DFT results

| Compound | Symmetry | Theory | Enthalpy of mixing ΔH_mix from the I4mm end members Cs4TeHI and Rb4TeHI [meV atom⁻¹] |
|---|---|---|---|
| RbCs3TeHI | I4mm | PBEsol+D3(BJ) | 16.99 |